Simulation summary

DFT-r2SCAN predicts that Ti4GeC3 MAX phase has an interband ε2 (0.5 eV) of 23, an interband ε2 (0.75 eV) of 31, an interband ε2 (1 eV) of 32, an interband ε2 (1.25 eV) of 27, an interband ε2 (1.5 eV) of 24 and an interband ε2 (2 eV) of 24. DFT-r2SCAN gives BaY4Zn5 (P4/mmm) an interband ε2 (3 eV) of 12 and an interband ε2 (5 eV) of 4.7. DFT-r2SCAN predicts that SrMgRhGe2 (I-4m2) has an interband ε2 (0.5 eV) of 54, an interband ε2 (0.75 eV) of 35, an interband ε2 (1 eV) of 16, an interband ε2 (1.25 eV) of 11, an interband ε2 (1.5 eV) of 9.1 and an interband ε2 (2 eV) of 9.6. DFT-r2SCAN gives Mn5SiP2 (Immm) an interband ε2 (0.5 eV) of 68, an interband ε2 (0.75 eV) of 46, an interband ε2 (1 eV) of 34, an interband ε2 (1.25 eV) of 27, an interband ε2 (1.5 eV) of 21 and an interband ε2 (2 eV) of 18.